Simulation summary

According to r2SCAN meta-GGA, Nb2Ru5Ge in Pbam has a principal component of the electric field gradient at the niobium site of -2.18 ×10²¹ V/m², an electric field gradient asymmetry η at the niobium nucleus of 0.77, an abs(CQ) for Nb of 16.9 MHz, a Nb NQR frequency ν_NQR (highest line) of 2.67 MHz, a principal component of the electric field gradient at the germanium site of 5.81 ×10²¹ V/m² and an electric field gradient asymmetry η at the germanium nucleus of 0.89.

According to r2SCAN meta-GGA, Nb2FeCo3 in P63/mmc has a mean atomic volume of 13.1 Å³/atom.

According to r2SCAN meta-GGA, Ca4(CN2)N2 in Pnma (at 300 kelvin) has a size of cubic forces relative to harmonic forces in per cent for classical thermal motion of 17.

At the r2SCAN meta-GGA level, KAlP4O12 in C2/m (at 600 K) shows a median speed of heat-carrying phonons of 1.9 km/s.